DFT results

According to r2SCAN meta-GGA, Ge1 Ni8 Si7 Ta8 (Pm) has a cell volume (24 atoms) of 327.4 Å³ and a volume per atom of 13.64 Å³.